RbGaTe2 [I-42d] was studied in DD-RSH-CAM, where its calculated DD-RSH-CAM band gap equals 2.59 eV.